monoclinic RhPt₂Zn₆ [C2/m, No. 12] was studied in DFT-r2SCAN, where its abs. cross section per particle volume (small sphere in water, 400–700 nm) equals 19 μm²/μm³ and its abs. cross section per particle volume (small sphere in water, 700–1350 nm) equals 4.5 μm²/μm³.